DFT results

When interstitial H in Cs5Nb2S4Cl9 in Immm is calculated with hybrid DFT (HSE06) (remark: further charges may be stable), the (+1/-1) thermodynamic transition level above the valence band edge is 1.16 eV and the (+1/-1) thermodynamic transition level below the conduction band edge is 1.52 eV.
We ran r2SCAN with HSE06 band edges on the point defect Si$_\text{N}$ in Mg$_{2}$PN$_{3}$ in Cmc2$_{1}$ (8b site (0.14, 0.2, 0.55)) and found that its acceptor ionization energy (0/-1) is 2.56 eV and its (0/-1) thermodynamic transition level below the conduction band edge is 2.51 eV.
When the point defect C$_\text{As}$ in beryllium cadmium tin arsenide BeCdSn$_{2}$As$_{4}$ in I$\bar{4}$ is calculated with hybrid DFT (HSE06), the acceptor ionization energy (0/-1) is 0.02 eV and the (0/-1) thermodynamic transition level below the conduction band edge is 0.81 eV.
When Y on Ta's site in M-YTaO4 in C2/c is calculated with hybrid DFT (HSE06) (remark: further charges may be stable), the acceptor ionization energy (0/-1) is 0.76 eV, the (0/-1) thermodynamic transition level below the conduction band edge is 4.96 eV, the (-1/-2) thermodynamic transition level above the valence band edge is 1.33 eV and the (-1/-2) thermodynamic transition level below the conduction band edge is 4.39 eV.
We ran hybrid DFT (HSE06) on the point defect La$_\text{Ba}$ in barium neodymium gallium oxide BaNdGaO$_{4}$ in P2$_{1}$2$_{1}$2$_{1}$ (remark: 4f levels left out) and found that its (+1/-1) thermodynamic transition level above the valence band edge is 4.45 eV and its (+1/-1) thermodynamic transition level below the conduction band edge is 1.03 eV.
We ran r2SCAN+rVV10 with HSE06 band edges on the point defect Sb$_\text{Ga}$ in gallium aluminum antimonide Ga$_{3}$AlSb$_{4}$ in P$\bar{4}$3m (remark: further charges may be stable) and found that its (+2/+1) thermodynamic transition level above the valence band edge is 0.32 eV, its (+2/+1) thermodynamic transition level below the conduction band edge is 0.74 eV, its (+1/0) thermodynamic transition level above the valence band edge is 0.89 eV and its donor ionization energy (+1/0) is 0.18 eV.
We ran r2SCAN with HSE06 band edges on the point defect N$_\text{S}$ in platinum sulfide PtS in P4$_{2}$/m and found that its acceptor ionization energy (0/-1) is 0.06 eV and its (0/-1) thermodynamic transition level below the conduction band edge is 1.20 eV.
We ran hybrid DFT (HSE06) on the point defect H$_\text{i}$ in Ga$_{3}$O$_{3}$(PO$_{4}$) in R3m and found that its (+1/-1) thermodynamic transition level above the valence band edge is 4.58 eV and its (+1/-1) thermodynamic transition level below the conduction band edge is 0.85 eV.
When the point defect Vac$_\text{S}$ in Zn$_{2}$SeS in P$\bar{4}$m2 is calculated with hybrid DFT (HSE06) (remark: further charges may be stable), the (+2/0) thermodynamic transition level above the valence band edge is 1.54 eV, the (+2/0) thermodynamic transition level below the conduction band edge is 1.21 eV, the (0/-2) thermodynamic transition level above the valence band edge is 2.56 eV and the (0/-2) thermodynamic transition level below the conduction band edge is 0.19 eV.
We ran r2SCAN+rVV10 with HSE06 band edges on the point defect Se$_\text{i}$ in spinel Y$_{2}$MgSe$_{4}$ and found that its (+2/+1) thermodynamic transition level above the valence band edge is 0.06 eV, its (+2/+1) thermodynamic transition level below the conduction band edge is 2.11 eV, its (+1/0) thermodynamic transition level above the valence band edge is 0.47 eV and its donor ionization energy (+1/0) is 1.70 eV.
We ran hybrid DFT (HSE06) on the point defect Fe$_\text{Mg}$ in MgSeO$_{3}$ in Pnma and found that its (+1/0) thermodynamic transition level above the valence band edge is 1.46 eV, its donor ionization energy (+1/0) is 4.16 eV, its (0/-4) thermodynamic transition level above the valence band edge is 4.52 eV and its (0/-4) thermodynamic transition level below the conduction band edge is 1.09 eV.
We ran hybrid DFT (HSE06) on the point defect S$_\text{Cd}$ in cadmium zinc sulfide Cd$_{4}$ZnS$_{5}$ in R3m (3a (0, 0, 0.2)) and found that its (-1/-2) thermodynamic transition level above the valence band edge is 2.02 eV and its (-1/-2) thermodynamic transition level below the conduction band edge is 0.18 eV.
We ran r2SCAN with HSE06 band edges on the point defect Nb$_\text{Hf}$ in hafnium zirconium oxide Hf$_{7}$ZrO$_{16}$ in P1 (1a (0.02, 0.02, 0.5)) and found that its acceptor ionization energy (0/-1) is 4.21 eV.
We ran r2SCAN with HSE06 band edges on Na on Ca's site in CaSe2O5 in Pbca and found that its acceptor ionization energy (0/-1) is 1.17 eV and its (0/-1) thermodynamic transition level below the conduction band edge is 3.73 eV.
We ran DFT (r2SCAN) on the point defect C$_\text{Al}$ in LaAlO$_{3}$ glass (⟨…⟩ over sites) (remark: the same calculation in HSE06 failed its lab check; a learned potential made the glass) and found that its (+1/0) thermodynamic transition level above the valence band edge is 3.70 eV, its acceptor ionization energy (0/-1) is 2.53 eV and its (+1/-1) thermodynamic transition level above the valence band edge is 3.11 eV.
When the point defect Sb$_\text{Te}$ in beta-TeO$_{3}$ is calculated with hybrid DFT (HSE06) (remark: further charges may be stable), the acceptor ionization energy (0/-1) is 0.83 eV and the (0/-1) thermodynamic transition level below the conduction band edge is 2.10 eV.
When the point defect F$_\text{O}$ in Y$_{4}$Si$_{2}$O$_{7}$S$_{3}$ in I4$_{1}$/amd (site multiplicity 16, Wyckoff letter h, frac. coords 0 0.02 0.17) is calculated with r2SCAN with HSE06 band edges, the (+1/-1) thermodynamic transition level above the valence band edge is 3.29 eV and the (+1/-1) thermodynamic transition level below the conduction band edge is 0.24 eV.
When the point defect Vac$_\text{O}$ in magnesium cadmium oxide MgCd$_{7}$O$_{8}$ in P3m1 (Wyckoff site 1b, x = 1/3, y = 2/3, z = 0.89) is calculated with hybrid DFT (HSE06) (remark: further charges may be stable), the (+2/0) thermodynamic transition level above the valence band edge is 1.10 eV and the (+2/0) thermodynamic transition level below the conduction band edge is 0.36 eV.
We ran hybrid DFT (HSE06) on the point defect Se$_\text{i}$ in Bi$_{4}$Se$_{3}$S$_{3}$ in Pmc2$_{1}$ and found that its (+2/0) thermodynamic transition level above the valence band edge is 0.87 eV and its (+2/0) thermodynamic transition level below the conduction band edge is 0.81 eV.
We ran hybrid DFT (HSE06) on the point defect Ga$_\text{Hg}$ in HgGa$_{4}$Sb$_{4}$Te in R3m and found that its (+1/0) thermodynamic transition level above the valence band edge is 0.57 eV and its donor ionization energy (+1/0) is 0.00 eV.
When the point defect Li$_\text{Mg}$ in magnesium beryllium selenide MgBeSe$_{2}$ in I$\bar{4}$2d is calculated with r2SCAN with HSE06 band edges (remark: further charges may be stable), the acceptor ionization energy (0/-1) is 0.78 eV and the (0/-1) thermodynamic transition level below the conduction band edge is 2.87 eV.
We ran DD-RSH-CAM on the point defect Cl$_\text{S}$ in Ba$_{3}$Sb$_{2}$S$_{7}$ in C2/c (Wyckoff site 8f, x = 0.25, y = 0.1, z = 0.63) and found that its (+1/-1) thermodynamic transition level above the valence band edge is 1.61 eV and its (+1/-1) thermodynamic transition level below the conduction band edge is 1.68 eV.
When the point defect F$_\text{Se}$ in β-SnSe is calculated with r2SCAN+rVV10 with HSE06 band edges (remark: By its imaginary polar vibration the perfect crystal would distort at 0 K, and these numbers are for the undistorted form), the (+1/0) thermodynamic transition level above the valence band edge is 0.48 eV and the donor ionization energy (+1/0) is 0.00 eV.
When the point defect Cu$_\text{K}$ in KCu$_{4}$AsS$_{4}$ in P2$_{1}$ is calculated with DD-RSH-CAM, the (0/-2) thermodynamic transition level above the valence band edge is 2.23 eV and the (0/-2) thermodynamic transition level below the conduction band edge is 0.55 eV.